First-principles data

Calculations on rhombohedral Co2MgSbO6 (space group No. 146) with r2SCAN+U yield a vibrational free energy (50 K) of 74 meV/atom, a vibrational free energy (100 K) of 73 meV/atom, a vibrational free energy (200 K) of 67 meV/atom, a vibrational free energy (298 K) of 55 meV/atom, a vibrational free energy (600 K) of -19 meV/atom and a vibrational free energy (1000 K) of -170 meV/atom.